We ran GGA-PBEsol on orthorhombic BaCu₂P₄ (Fddd, #70) and found that its volume of the conventional unit cell (56 atoms) is 1021 Å³.
When orthorhombic Nb₅Ag (Cmmm, #65) is calculated with r²SCAN, the volume of the conventional unit cell (Z = 2) is 214.1 Å³.
We ran optPBE-vdW on ZrV2GaN (Cmcm) and found that its volume of the conventional unit cell (20 atoms) is 274.7 Å³ and its volume per atom is 13.73 Å³.
We ran PET-OMAD-S+D3(BJ) (machine-learned potential) on orthorhombic BeZnS₂ (Pmc2₁, #26) and found that its volume of the conventional unit cell is 128.7 Å³ and its number of formula units Z is 2.
We ran HSE06 on orthorhombic Mg₅TeSe₄ (Immm, #71) and found that its volume of the conventional unit cell is 429.2 Å³, its number of formula units Z is 2 and its volume per atom is 21.46 Å³.
We ran GGA-PBEsol on hexagonal NiLuZn (P6̄2m, #189) and found that its volume of the conventional unit cell is 146.9 Å³ and its number of formula units Z is 3.
When tetragonal MgIn₂GeN₄ (I4̄2m, #121) is calculated with r²SCAN, the volume of the conventional unit cell is 217.6 Å³ and the number of formula units Z is 2.
We ran r2SCAN+rVV10 on orthorhombic CH₃CsN₂O (P2₁2₁2₁, #19) and found that its volume of the conventional unit cell (32 atoms) is 402.9 Å³ and its volume per atom is 12.59 Å³.